Computed values

[r²SCAN+rVV10] Cs2Tl2NiPdSe4 (space group Pmm2): unit cell volume (Z = 1) = 289.3 Å³
[GGA-PBEsol] L21 InCo2Fe: cell volume = 203.6 Å³, number of formula units Z = 4